DFT results

formula, symmetry, system, theory, result
AlZrCSi, "P4/mmm, tetragonal", -, PBEsol, density 4.255 g/cm³; mean distance to the nearest neighbour 2.401 Å; lattice constant a 3.396 Å; lattice constant c 5.356 Å; mean distance from the Al site to its 6 nearest neighbours 2.494 Å
Y4Te3S4, "C2/m, monoclinic", -, HSEsol, calculated band gap 2.06 eV
K4Ra2SnAs4, "P63cm, hexagonal", -, r²SCAN+rVV10, volume 35.9 Å³/atom
layer of Ga23In13N36 6 nm thick containing barium impurities, -, -, HSE06 multiphonon and radiative capture coefficients in Shockley-Read-Hall statistics, log10 of the SRH lifetime -8.53 s
Al3P2As, "P3m1, trigonal", -, LDA, lowest optical phonon at the zone centre (negative if imaginary) 75.98 cm⁻¹
Rb2PtCl4, P4/mmm, -, r²SCAN+rVV10, volume 31.1 Å³/atom
rock-salt MgSe, -, -, revPBE+D3(BJ), volume 20.1 Å³/atom
CrMnB8, "P21212, orthorhombic", -, PBE, energy of formation -0.30 eV/atom
SnSiO4, I-4, -1.2% uniaxial strain along [001], GLLB-SC, mean electron mass 0.68 m_e
YPt2, Fd-3m, on the lattice of LaPt2, PBEsol, mean distance to the nearest neighbour 2.897 Å; mean distance from the Y site to its 16 nearest neighbours 3.248 Å
ZrOsP, "P-62m, hexagonal", -, "phonons alone in PBEsol, at 300 K", mean free path of electrons at 300 K 1.1 nm
Sc2Zr2N2S3, "R-3m, rhombohedral", -, r2SCAN, net moment 0.00 μB/atom